* hexagonal germania: DFT (r2SCAN) volume of the conventional unit cell 122.3 Å³, number of formula units Z 3, volume per atom 13.59 Å³
* BiNbSe4 (P-6m2): DFT (LDA) volume of the conventional unit cell 142.5 Å³, number of atoms in the cell 6
* CaLaCoNbO6 (Pc): hybrid DFT (HSE06) unit-cell volume (Z = 2) 246.8 Å³
* Nb2Pt7 (C2/m): PET-OMat-S (machine-learned potential) unit-cell volume 298.3 Å³, number of atoms in the cell 18
* SnVO4 (Cmmm): hybrid DFT (HSE06) cell volume V (Z = 2) 129.7 Å³
* PZT 50/50 (Pb₂ZrTiO₆) (R3m, rhombohedral): MACE-MPA-0+D3(BJ) (machine-learned potential) volume of the conventional unit cell (hexagonal axes, 30 atoms) 411.5 Å³
* PtGe₂O₅ (Pnma, orthorhombic): hybrid DFT (HSE06) unit cell volume 544.0 Å³, number of atoms in the cell 32, volume per atom 17.00 Å³
* hexagonal yttria (P3̄m1, trigonal): DFT (r2SCAN) cell volume V 67.66 Å³, number of formula units Z 1
* AgMg₂AlS₄ (Pmn2₁, orthorhombic): HSE06+D3 volume of the unit cell 340.3 Å³, number of atoms in the cell 16
* rock-salt scandium nitride (Fm3̄m, cubic): hybrid DFT (HSE06) volume of the conventional unit cell 90.48 Å³, number of formula units Z 4
* Ti₂Ni₄AlGe (P4/mmm, tetragonal): DFT (r2SCAN) cell volume V 99.36 Å³, number of formula units Z 1, volume per atom 12.42 Å³
* zircon-type titanium orthosilicate: DFT (r2SCAN) cell volume V 232.1 Å³, number of formula units Z 4
* NiTi₂ (P3̄m1, trigonal): DFT-PBEsol cell volume V (Z = 1) 43.21 Å³
* B₃PAsSb (P3m1, trigonal): DFT-PBEsol cell volume 85.98 Å³, number of formula units Z 1, volume per atom 14.33 Å³
* V4ZrC4 (I4/m): DFT (r2SCAN) unit-cell volume 193.4 Å³, number of formula units Z 2
* RbAgPtF₆ (P312, trigonal): DFT-PBEsol volume of the conventional unit cell (Z = 1) 171.4 Å³, volume per atom 19.05 Å³
* L12 TaIr₃ (Pm3̄m, cubic): DFT (r2SCAN) unit cell volume (Z = 1) 59.46 Å³
* B2 cobalt aluminide (Pm3̄m, cubic): hybrid DFT (HSE06) cell volume V (2 atoms) 22.18 Å³, volume per atom 11.09 Å³
* La₃FeO₆ (P3m1, trigonal): SevenNet-l3i5 (machine-learned potential) volume of the conventional unit cell (Z = 1) 151.4 Å³, volume per atom 15.14 Å³
* PbCl2 (P-3m1): r2SCAN+rVV10 cell volume 92.10 Å³, number of formula units Z 1
* Ba3AsClBr2 (P4/mmm): DFT-PBEsol volume of the conventional unit cell (Z = 1) 271.0 Å³
* Ba₂Ag₂Al₂GaSn₃ (C2, monoclinic): DFT (r2SCAN) cell volume 521.1 Å³, number of atoms in the cell 20
* Mg₂Pb₃S₄Se (Imm2, orthorhombic): DFT-PBEsol volume of the unit cell (Z = 2) 601.6 Å³, volume per atom 30.08 Å³
* SrLa₂Cu₃Ag₃ (P6̄2m, hexagonal): DFT-PBEsol cell volume V (Z = 1) 200.3 Å³
* TaV₅ (P2/m, monoclinic): DFT (r2SCAN) volume of the conventional unit cell 84.77 Å³, number of atoms in the cell 6
* SrCaAg (C2/m, monoclinic): r2SCAN+SOC conventional cell volume (12 atoms) 425.5 Å³
* BaGaGeH (P3m1, trigonal): DFT-PBEsol cell volume V (Z = 1) 81.72 Å³
* H4SnNCl3 (R3): DFT (LDA) (remark: doubtful: it relaxed to a cell whose proportions differ from the given one's by over 8%) conventional cell volume (hexagonal axes) 469.9 Å³, number of atoms in the cell 27
* ordered CdS₀.₂₅Se₀.₇₅ (C2/m, monoclinic): PET-OMat-S (machine-learned potential) conventional cell volume 368.7 Å³, number of atoms in the cell 16
* CaCu3O4 (P4/mmm): r2SCAN+U unit-cell volume 96.24 Å³, number of atoms in the cell 8
* Ac₃CuCl₃ (Pm3̄m, cubic): r2SCAN+rVV10 volume of the unit cell 229.1 Å³, number of atoms in the cell 7
* iron(III) niobate (FeNbO₄) (Pna2₁, orthorhombic): r2SCAN+U volume of the unit cell 263.0 Å³, number of atoms in the cell 24